{"compound": "MoO3", "space_group": "Cmcm, orthorhombic", "method": "r²SCAN with spin–orbit coupling", "remark": "The undoped crystal's own electrons and holes change the coefficient by 10 μV/K or more up to 10¹⁸ per cm³ at 300 K, up to 10²⁰ at 600 K and up to 10²⁰ at 900 K, and the second set's often at heavier doping and lower temperature too. Those values, of which some even have their sign reversed, hang on the gap, and on giving electrons and holes the same relaxation time. r2SCAN usually makes a gap too narrow. HSE06 gives these bands a gap of 1.10 eV", "undoped conductivity over relaxation time (300 K) [×10¹⁸ per Ω m s]": 0.013, "undoped conductivity over relaxation time (600 K) [×10¹⁸ per Ω m s]": 0.75, "undoped conductivity over relaxation time (900 K) [×10¹⁸ per Ω m s]": 3.4}
{"compound": "ZrTi2Ni4As4", "space_group": "Pm, monoclinic", "method": "HSE06 with spin–orbit coupling", "undoped conductivity over relaxation time (best conducting, 300 K) [×10¹⁸ per Ω m s]": 31, "undoped conductivity over relaxation time (best conducting, 600 K) [×10¹⁸ per Ω m s]": 36, "undoped conductivity over relaxation time (best conducting, 900 K) [×10¹⁸ per Ω m s]": 42, "undoped conductivity over relaxation time (second, 300 K) [×10¹⁸ per Ω m s]": 24, "undoped conductivity over relaxation time (second, 600 K) [×10¹⁸ per Ω m s]": 26, "undoped conductivity over relaxation time (second, 900 K) [×10¹⁸ per Ω m s]": 28}
{"compound": "LaTiGe3", "space_group": "P63/mmc", "method": "HSE06 with spin–orbit coupling", "undoped conductivity over relaxation time (300 K) [×10¹⁸ per Ω m s]": 170, "undoped conductivity over relaxation time (600 K) [×10¹⁸ per Ω m s]": 180, "undoped conductivity over relaxation time (900 K) [×10¹⁸ per Ω m s]": 180}
{"compound": "GaSiTe", "space_group": "R-3m, rhombohedral", "method": "r²SCAN with spin–orbit coupling", "remark": "The undoped crystal's own electrons and holes change the coefficient by 10 μV/K or more up to 10¹⁸ per cm³ at 900 K, and the second set's often at heavier doping and lower temperature too. Those values hang on the gap, and on giving electrons and holes the same relaxation time. r2SCAN usually makes a gap too narrow. HSE06 gives these bands a gap of 1.08 eV", "undoped conductivity over relaxation time (600 K) [×10¹⁸ per Ω m s]": 0.0048, "undoped conductivity over relaxation time (900 K) [×10¹⁸ per Ω m s]": 0.095}
{"compound": "Y2GeTaN5", "space_group": "Cmc2_1, orthorhombic", "method": "r²SCAN with spin–orbit coupling", "remark": "The undoped crystal's own electrons and holes change the coefficient by 10 μV/K or more up to 10¹⁸ per cm³ at 600 K and up to 10¹⁹ at 900 K, and the second set's often at heavier doping and lower temperature too. Those values, of which some even have their sign reversed, hang on the gap, and on giving electrons and holes the same relaxation time. r2SCAN usually makes a gap too narrow. HSE06 gives these bands a gap of 1.14 eV", "undoped conductivity over relaxation time (c, 300 K) [×10¹⁸ per Ω m s]": 7.1e-06, "undoped conductivity over relaxation time (c, 600 K) [×10¹⁸ per Ω m s]": 0.0083, "undoped conductivity over relaxation time (c, 900 K) [×10¹⁸ per Ω m s]": 0.11}
{"compound": "HoP5", "space_group": "P2_1/m, monoclinic", "method": "HSE", "undoped conductivity over relaxation time (third, 300 K) [×10¹⁸ per Ω m s]": 2.4e-06, "undoped conductivity over relaxation time (third, 600 K) [×10¹⁸ per Ω m s]": 0.0046, "undoped conductivity over relaxation time (third, 900 K) [×10¹⁸ per Ω m s]": 0.076}
{"compound": "Ba2AuAs", "space_group": "Fm-3m, cubic", "method": "r²SCAN with spin–orbit coupling", "remark": "The undoped crystal's own electrons and holes change the coefficient by 10 μV/K or more up to 10¹⁸ per cm³ at 600 K and up to 10¹⁹ at 900 K, and the second set's often at heavier doping and lower temperature too. Those values hang on the gap, and on giving electrons and holes the same relaxation time. r2SCAN usually makes a gap too narrow. HSE06 gives these bands a gap of 0.86 eV", "undoped conductivity over relaxation time (600 K) [×10¹⁸ per Ω m s]": 0.013, "undoped conductivity over relaxation time (900 K) [×10¹⁸ per Ω m s]": 0.28}
{"compound": "Cu2InAlSe3S", "space_group": "P1, triclinic", "method": "r²SCAN with spin–orbit coupling", "remark": "The undoped crystal's own electrons and holes change the coefficient by 10 μV/K or more up to 10¹⁹ per cm³ at 900 K, and the second set's often at heavier doping and lower temperature too. Those values hang on the gap, and on giving electrons and holes the same relaxation time. r2SCAN usually makes a gap too narrow. HSE06 gives these bands a gap of 1.55 eV", "undoped conductivity over relaxation time (600 K) [×10¹⁸ per Ω m s]": 0.0027, "undoped conductivity over relaxation time (900 K) [×10¹⁸ per Ω m s]": 0.068}